Computed values

r²SCAN+rVV10 predicts that C₁₁H₈FN₃O (Pc) has a unit cell volume of 452.2 Å³ and a number of formula units Z of 2.
DFT-LDA gives Al4AsSb3 (P3m1) a unit cell volume (8 atoms) of 214.8 Å³.
r²SCAN+rVV10 predicts that Al₂TeSe (R3m) has a unit cell volume (hexagonal axes) of 337.6 Å³ and a number of formula units Z of 3.
r2SCAN meta-GGA predicts that BaCu2Te2 (Pnma) has a unit cell volume of 517.8 Å³ and a number of formula units Z of 4.
r2SCAN meta-GGA gives In3Te2 (R-3m) a unit cell volume (hexagonal axes) of 486.8 Å³ and a number of atoms in the cell of 15.
r2SCAN meta-GGA predicts that Ta8W2Mo (C2/m) has a unit cell volume (22 atoms) of 381.7 Å³.
r2SCAN meta-GGA gives MgLaAg₂Ga₂ (P3̄m1) a unit cell volume (6 atoms) of 126.6 Å³.
optB88-vdW gives ZrHfCl₆ (P3̄1m) a unit cell volume of 206.8 Å³ and a number of atoms in the cell of 8.